Calculated properties

| formula | space group | method | net magnetization [μB/atom] |
|---|---|---|---|
| tetragonal Fe₄TaZr₅ | P4/mmm | r²SCAN | 0.00 |
| tetragonal Bi₂MgEuRb₂ | P4̄m2 | r2SCAN+rVV10 | 0.00 |